Calculated properties

With r²SCAN, we obtain for BrClCs2F8 (Immm, No. 71) a quadrupole coupling size (Br) of 1165 MHz, a highest NQR line (Br) of 582 MHz, a field gradient Vzz (Cl) of -75.4 ×10²¹ V/m², a field gradient's asymmetry (Cl) of 0.00, a quadrupole coupling size (Cl) of 149 MHz and a highest NQR line (Cl) of 74.5 MHz. With r2SCAN with HSE06 band edges, we obtain for the Pd self-interstitial in La2O5Pd2 (P4_2/m, No. 84) (remark: further charges may be stable) an emission width at 300 K (electron capture at charge +2) of 0.28 eV. Calculations on CsIBr2 (R-3m) with AM05 yield an energy of formation of -1.3 eV per atom. With r²SCAN, we obtain for YbCu4Ga8 (I4/mmm) a states at the Fermi level of 0.28 per eV per atom. Calculations on a configurationally random alloy of In1.75Gd0.25O3 (Ia-3, No. 206) with r²SCAN yield a mean sizes of spin moments in atomic spheres (Gd) of 6.83 μB. Calculations on half-Heusler LiMgSb (F-43m) with DFT-LDA yield a volume of 23 Å³ per atom. Calculations on Fm-3m TbAs(100) on I4/mmm Bi2O2Te(112) with r2SCAN+rVV10 yield a shortest distance across of 2.37 Å. With r2SCAN+rVV10, we obtain for Pm-3m LuMg(100) on Pnma NiSi(001) a work of separation of 3.77 J/m², a shortest distance across of 2.57 Å and a contact potential of -1.54 eV. With r2SCAN+D3(BJ), we obtain for C26H12Cl4GaS14 (P2_1/m, No. 11) a calculated band gap of 0.0 eV. With OFR2, we obtain for P2Y3 (R-3m, No. 166) a volume of 26 Å³ per atom. Calculations on the V2CS2 bilayer with r2SCAN+rVV10 yield a normal stiffness of 78.6 GPa/nm, a shear stiffness of 24.5 GPa/nm and a gap between the layers' outermost nuclei of 3.128 Å. Calculations on Co in an interstitial position in monoclinic O2Zr with HSE yield a transition level above valence band (+3/+2) of 1.13 eV, a transition level below conduction band (+3/+2) of 4.13 eV, a transition level above valence band (+2/+1) of 3.07 eV, a transition level below conduction band (+2/+1) of 2.19 eV, a transition level above valence band (+1/0) of 4.41 eV and a transition level below conduction band (+1/0) of 0.84 eV.